Calculated properties

r2SCAN gives Ca2Au4InGe3 (space group P-4m2) a convex hull distance ΔE_hull of 53 meV per atom, an energy of cohesion of 3.68 eV atom⁻¹, a Fermi-level density of states of 0.36 per eV per atom, a band value of the electronic specific heat coefficient of 8.4 mJ/(mol K²), a ρ_calc of 9.39 g/cc and a formation enthalpy with spin-orbit coupling of -0.504 eV atom⁻¹.

r2SCAN+rVV10 predicts that amorphous Si69Al16Ti15 oxide (remark: a learned potential made the glass) has a vibrational entropy S_vib at 300 K of 1.77 k_B per atom and a zero-point energy (ZPE) of 98.4 meV per atom.

r2SCAN gives InBS2 (space group R-3m) a C_V,m at 50 K of 28.8 J/(mol K), a C_V,m at 100 K of 46.0 J/(mol K), a C_V,m at 200 K of 68.0 J/(mol K), a C_V,m at 298 K of 80.4 J/(mol K), a C_V,m at 600 K of 93.6 J/(mol K) and a C_V,m at 1000 K of 97.2 J/(mol K).

r2SCAN+rVV10 predicts that amorphous Te-S-Ga (25 at.% S and 22 at.% Ga, balance Te) (remark: a learned potential made the glass; the alloy has partly unmixed) has a vibrational entropy S_vib at 300 K of 5.02 k_B per atom and a zero-point energy (ZPE) of 27.2 meV per atom.

r2SCAN gives Ca3RhIn (space group Fmmm) a convex hull distance ΔE_hull of 45 meV per atom, an energy of cohesion of 3.24 eV atom⁻¹, a Fermi-level density of states of 0.59 per eV per atom, a band value of the electronic specific heat coefficient of 6.95 mJ/(mol K²) and a ρ_calc of 4.16 g/cc.

r2SCAN predicts that Hf4Mn7Ge6 (space group Im-3m) has a convex hull distance ΔE_hull of 96 meV per atom, an energy of cohesion of 4.60 eV atom⁻¹, a Fermi-level density of states of 0.50 per eV per atom, a band value of the electronic specific heat coefficient of 20.1 mJ/(mol K²), a ρ_calc of 9.67 g/cc and a formation enthalpy with spin-orbit coupling of -0.404 eV atom⁻¹.

r2SCAN gives Y3CuZn2 (space group Cmmm) a convex hull distance ΔE_hull of 11 meV per atom, an energy of cohesion of 3.53 eV atom⁻¹, a Fermi-level density of states of 0.79 per eV per atom, a band value of the electronic specific heat coefficient of 11.16 mJ/(mol K²) and a ρ_calc of 5.80 g/cc.

r2SCAN predicts that FeNi4Pt4 (space group I4/mmm) has a convex hull distance ΔE_hull of 0.0 meV per atom, an energy of cohesion of 5.31 eV atom⁻¹, a Fermi-level density of states of 0.56 per eV per atom, a band value of the electronic specific heat coefficient of 11.79 mJ/(mol K²), a ρ_calc of 15.22 g/cc and a formation enthalpy with spin-orbit coupling of -0.189 eV atom⁻¹.